DFT results

1. Ca2 Rh1 Sm1 (0001) surface (P3m1): r²SCAN specific surface energy 0.40 J/m^2
2. Ni5 Si4 (1 0 1) surface (P2₁/m), nonmagnetic calculation: r²SCAN specific surface energy 2.05 J/m^2
3. Hg1 N1 Ti2 (0 1 0) surface (Cmcm): r²SCAN specific surface energy 1.02 J/m^2
4. Ga1 Hf2 N1 (10-14) surface (R-3m), outermost layer Hf, subsurface GaN: r²SCAN specific surface energy 1.35 J/m^2
5. P1 Pd1 Sm1 (10-12) surface (P6₃/mmc), outermost layer PdP, subsurface 2 Sm: r²SCAN specific surface energy 1.15 J/m^2
6. V3Re3OsGe (R-3m), (11-20) surface: r²SCAN specific surface energy 2.87 J/m^2
7. smithsonite (ZnCO3) (R-3c), (10-14) surface: r²SCAN specific surface energy 0.49 J/m^2
8. Ta1 Zn3 (1 1 0) surface (Pm-3m): r²SCAN specific surface energy 2.24 J/m^2
9. Er2 In1 Ru1 (1 0 2) surface (P4/mmm), outermost layer Er, subsurface RuIn: r²SCAN specific surface energy 1.29 J/m^2
10. B2 Fe5 (1 1 1) surface (Cmmm): r²SCAN specific surface energy 2.54 J/m^2
11. Co3 Ga1 (1 0 0) surface (P4/mmm): r²SCAN specific surface energy 2.07 J/m^2
12. CsInBr3 (P-1), (010) surface, 7.5 Å film: r²SCAN specific surface energy 0.12 J/m^2
13. Be1 S2 Se2 Zn3 (11-20) surface (R3m), 7.6 Å thin film: SG4 (remark: doubtful: it includes the strain energy of another functional's geometry) specific surface energy 0.41 J/m^2
14. Pd12Te (R-3), (4-3-11) surface: GGA-PBEsol specific surface energy 1.50 J/m^2
15. La2 Y3 (10-11) surface (R-3m), 9.3 Å thin film: vdW-DF-cx (remark: doubtful: it includes the strain energy of another functional's geometry) specific surface energy 1.18 J/m^2
16. At1 Co1 O6 Sr1 (11-20) surface (P312), 5.2 Å thin film: r²SCAN specific surface energy 0.73 J/m^2